Computed values

filled skutterudite LaRu4P12
functional: r2SCAN
volume per atom: 15.5 Å³ per atom

YAgSn2S4 (P2/m)
functional: TM
calculated energy gap: 0.54 eV

lithium calcium silicate (Li2CaSiO4) (I-42m), evaluated at temperature T = 600 K
functional: r2SCAN
median free path ℓ of the phonons that carry heat: 8.1 nm
median speed of heat-carrying phonons: 4.3 km s⁻¹
median heat-carrier lifetime: 1.5 ps

Cu2In2SnSb (P-4m2)
functional: HSE06
volume per atom: 22.1 Å³ per atom

Lu2Co2Zn (Cmmm)
functional: r2SCAN
bulk modulus B0: 81 GPa

ScMoGe (P4/nmm)
functional: r2SCAN
volume per atom: 17.7 Å³ per atom

tantalum oxynitride (TaON) (C2/m), Si substitutional on N, 4i position, fractional coordinates 0.05, 0, 0.86
functional: r2SCAN with HSE06 band edges
remark: further charges may be stable
transition level ε(3+/+) measured from the VBM: 2.88 eV
transition level ε(3+/+) measured down from the CBM: 0.49 eV
transition level ε(+/−) measured from the VBM: 2.92 eV
transition level ε(+/−) measured down from the CBM: 0.46 eV

layered perovskite distrontium ruthenate
functional: rev-vdW-DF2
bulk modulus B0: 147 GPa

NiRh14Al (P4/mmm)
functional: r2SCAN
formation energy: -0.11 eV/atom

YRhTe (F-43m)
functional: HSE06
calculated energy gap: 0.86 eV

Rb4Cl3F (Cmmm)
functional: HSE06
calculated direct band gap: 6.11 eV
calculated Eg (with SOC): 6.10 eV

Mg3NbPt12 (P4/mmm)
functional: r2SCAN
real part of the dielectric function at 633 nm: -6.8
imaginary relative permittivity (2nk) at 633 nm: 37

Ni2Pt9In (P4/mmm)
functional: r2SCAN + SOC
magnetocrystalline anisotropy K: 0.49 MJ/m³
magnetocrystalline energy: 0.27 meV per magnetic atom

MnTiO4 (P2/c)
functional: r2SCAN+U
elastic tensor component C44: 122 GPa
elastic tensor component C55: 140 GPa
elastic tensor component C66: 142 GPa
elastic tensor component C15: 5.4 GPa
elastic tensor component C25: -18.5 GPa
elastic tensor component C35: -15.4 GPa

orthorhombic benzene (C6H6)
functional: r2SCAN+rVV10
elastic tensor component C11: 12.5 GPa
elastic tensor component C12: 9.3 GPa
elastic tensor component C13: 6.7 GPa
elastic tensor component C22: 13.8 GPa
elastic tensor component C23: 6.3 GPa
elastic tensor component C33: 16.2 GPa

FeRh2Ir2 (Immm)
functional: r2SCAN
remark: metallic, and in good metals electrons carry most of the heat
B/G: 1.85
longitudinal sound velocity: 5.57 km s⁻¹
shear wave velocity: 3.12 km s⁻¹
mean sound speed: 3.47 km s⁻¹
Debye characteristic temperature: 433 K
amorphous limit of the lattice thermal conductivity: 1.2 W/m-K